Calculated properties

When MoWO6 (P4/n) is calculated with GGA-PBEsol, the maximum phonon frequency at Γ (simulation cell) is 1034 cm^-1.
We ran r2SCAN meta-GGA on NaCN (Pnma, orthorhombic) and found that its maximum phonon frequency at Γ (simulation cell) is 2159 cm^-1.
We ran PET-OMat-S (machine-learned potential) on Ga3Sc2La (P4/mmm, tetragonal) and found that its maximum phonon frequency at Γ (simulation cell) is 241.2 cm^-1.
When TiSe (P-6m2, hexagonal) is calculated with MACE-MPA-0 (machine-learned potential), the maximum phonon frequency at Γ (simulation cell) is 217.9 cm^-1.
We ran HSE06 hybrid DFT on AuCuBeSiSe4 (I-4, tetragonal) and found that its maximum phonon frequency at Γ (simulation cell) is 508.5 cm^-1.